Simulation summary

r²SCAN+rVV10 gives AsGeP in P2_1 a VBM-referenced center of mass of the occupied As 4p partial DOS of -3.20 eV, a n(P 3p) per atom summed over filled states of 3.5 and a VBM-referenced center of mass of the occupied P 3p partial DOS of -3.23 eV.
r2SCAN gives Ag3Zn2 in Fdd2 a volume-normalised absorption cross-section of a small spherical particle in water over 400–700 nm of 13 μm²/μm³ and a volume-normalised absorption cross-section of a small spherical particle in water over 700–1350 nm of 3.0 μm²/μm³.